Computed values

Calculations on NaLiNpBr6 (P-31c) with r2SCAN+U yield a unit cell volume of 559.3 Å³, a number of atoms in the cell of 18 and a volume per atom of 31.07 Å³.